Computed values

Crystal  Space group  Method  Result
VCoNiZn  F-43m  DFT (r2SCAN)  number of electrons in occupied 3d states per V atom 4.1; vanadium 3d band centre (filled states only, Fermi level at zero) -2.22 eV; number of electrons in occupied 3d states per Co atom 7.9; cobalt 3d band centre (filled states only, Fermi level at zero) -2.37 eV; number of electrons in occupied 3d states per Ni atom 8.8; nickel 3d band centre (filled states only, Fermi level at zero) -2.55 eV
SnGeS2  Pmn21  r2SCAN+rVV10  number of electrons in occupied 5s states per Sn atom 1.8; occupied Sn 5s band center relative to the valence band maximum -5.60 eV; number of electrons in occupied 5p states per Sn atom 1.8; number of electrons in occupied 4s states per Ge atom 1.8; occupied Ge 4s band center relative to the valence band maximum -7.09 eV; number of electrons in occupied 4p states per Ge atom 2.0
DyNiGa4  Cmcm  DFT (r2SCAN)  number of electrons in occupied 4p states per Ga atom 2.1; gallium 4p band centre (filled states only, Fermi level at zero) -3.81 eV
Y2SiBr2  R-3m  r2SCAN+rVV10  number of electrons in occupied 4d states per Y atom 1.9; number of electrons in occupied 3p states per Si atom 3.3; occupied Si 3p band center relative to the valence band maximum -1.29 eV; number of electrons in occupied 4p states per Br atom 5.4; occupied Br 4p band center relative to the valence band maximum -4.40 eV